First-principles data

Our DFT code (r2SCAN) predicts that GaAs (dopant: Zn, doping density: 10^18.06/cm³, growth: 800 °C at anion share 0.15) (remark: an upper limit) has a log10 of the number of compensating elementary charges per cm³ of 12.
VASP (PBEsol with hybrid band edges) gives WSe2, doped with 10^19.7 cm⁻³ Ta, grown at 1100 °C with anion share 0.3 (remark: an upper limit) a log10 of the number of compensating elementary charges per cm³ of 12.